Calculated properties

crystal, symmetry, method, result
tetragonal barium strontium hafnium oxide (Ba₂SrHf₂O₇), "I4/mmm, #139", PET-MAD-S 1.6 (machine-learned potential), lowest Γ-point phonon frequency excluding acoustic modes (imaginary reported as negative) 36.07 1/cm
orthorhombic Ti-Cu-Al compound TiCu₄Al, "Cmmm, #65", DFT (r2SCAN), mean imaginary part of the interband dielectric function from 800 to 2500 nm 24